Ag1 Au2 Cu2 (No. 15) was studied in r2SCAN+rVV10+SOC, where its volume of the conventional unit cell (20 atoms) equals 297.0 Å³ and its volume per atom equals 14.85 Å³.

Mg4 Ni3 (No. 12) was studied in DFT (PBEsol), where its unit cell volume equals 221.8 Å³, its number of atoms in the cell equals 14 and its volume per atom equals 15.85 Å³.

Within DFT (PBEsol), Sc4TiVNi6 (C2/m) is found to have a volume of the unit cell of 347.3 Å³ and a number of formula units Z of 2.

Al3 Ta1 Ti2 (No. 10) was studied in hybrid DFT (HSE06), where its cell volume (Z = 1) equals 96.86 Å³ and its volume per atom equals 16.14 Å³.

cubic SrZrO3 (Pm-3m) was studied in DFT (r2SCAN), where its cell volume equals 71.01 Å³, its number of atoms in the cell equals 5 and its volume per atom equals 14.20 Å³.

Within DFT (PBEsol), Ba2 N2 Zn1 (No. 139) is found to have a unit cell volume of 217.9 Å³, a number of atoms in the cell of 10 and a volume per atom of 21.79 Å³.

Fe2 Ni1 Si1 (No. 44) was studied in DFT (r2SCAN), where its unit-cell volume equals 88.92 Å³, its number of formula units Z equals 2 and its volume per atom equals 11.12 Å³.

Within DFT (PBE), MnAlSi (Amm2) is found to have a cell volume V of 441.4 Å³ and a number of atoms in the cell of 36.